Sr2Ca3Ir2 (P-1, triclinic)
functional: r2SCAN
unit cell volume (7 atoms): 205.2 Å³

InBrF (C2/m, monoclinic)
functional: r2SCAN+rVV10
unit cell volume (12 atoms): 304.3 Å³
volume per atom: 25.36 Å³

ZnAs2 (I4122, tetragonal)
functional: optB88-vdW
unit cell volume (Z = 4): 272.0 Å³

NaAgC2 (P4/mmm, tetragonal)
functional: HSE06
unit cell volume (4 atoms): 76.38 Å³

CdSc2O4 (Fd-3m)
functional: PBE
unit cell volume: 745.4 Å³
number of atoms in the cell: 56

CsZnBiF6 (P312, trigonal)
functional: HSE06
unit cell volume (9 atoms): 192.6 Å³

beta′-MoO3
functional: r2SCAN+U
unit cell volume: 427.8 Å³
number of atoms in the cell: 32

Pb4Cd2S3Se3 (C2/m, monoclinic)
functional: PBEsol
unit cell volume: 600.2 Å³
number of atoms in the cell: 24
volume per atom: 25.01 Å³

CaIrB (C2/m, monoclinic)
functional: PBEsol
unit cell volume: 422.9 Å³
number of atoms in the cell: 24

alpha-Zn2V2O7
functional: r2SCAN+rVV10
unit cell volume (44 atoms): 565.0 Å³

Ag2CdGeTe4 (I-4, tetragonal)
functional: PBEsol
unit cell volume: 499.9 Å³
number of formula units Z: 2

Cs2KScBi2 (Ibam, orthorhombic)
functional: r2SCAN+rVV10
unit cell volume (24 atoms): 1056 Å³